r²SCAN+rVV10 predicts that NaSi$_{3}$BO$_{8}$ [P$\bar{1}$, #2] has an enthalpy of formation of -2.90 eV atom⁻¹.

G₀W₀@r²SCAN gives RbAgBi2O4 [C2/m] (atoms: as cut, against: InP) a calculated G₀W₀ gap of 3.20 eV.

DFT (r2SCAN) gives MgZnS2 [R3m] a splitting of the top two valence bands of 0.00 eV.

DFT (r2SCAN) predicts that a Gd$_{2}$Si$_{2}$O$_{7}$(01$\bar{1}$) slab [P$\bar{1}$, #2] (O termination above O and GdO) has a sphere-integrated magnetisation of the outermost gadolinium atoms of 6.80 μB.

r²SCAN+rVV10 predicts that Ba$_{5}$P$_{3}$H [P6$_{3}$/mcm, #193] has an energy above the convex hull of 0.0 meV/atom, a cohesion energy of 3.87 eV atom⁻¹ and a D$_{calc}$ of 4.73 g/cc.

r²SCAN+rVV10 gives amorphous (Al$_{2}$O$_{3}$)$_{0.626}$(TiO$_{2}$)$_{0.228}$(HfO$_{2}$)$_{0.146}$ (remark: a learned potential made the glass; this method failed its lab check; its conductivities tend to be low) an Allen-Feldman thermal conductivity at 100 K of 0.484 W/(m·K), an Allen-Feldman thermal conductivity at 150 K of 0.774 W/(m·K), an Allen-Feldman thermal conductivity at 200 K of 1.00 W/(m·K), an Allen-Feldman thermal conductivity at 250 K of 1.17 W/(m·K), an Allen-Feldman thermal conductivity at 400 K of 1.46 W/(m·K) and an Allen-Feldman thermal conductivity at 500 K of 1.56 W/(m·K).

hybrid DFT (HSE06) predicts that Ca10InNb5O24 [P1] has a calculated electronic band gap of 4.51 eV.

r²SCAN with HSE06 band edges gives a C atom occupying a N lattice site in Sr$_{3}$BN$_{3}$ [P4/mmm, #123] (Wyckoff position 2g (0, 0, 0.34), chemical potential limit giving the lowest defect formation energy) a defect formation energy of the 0 charge state for E$_{F}$ at the valence band edge of 2.03 eV and a defect formation energy of the -1 charge state for E$_{F}$ at the valence band edge of 2.06 eV.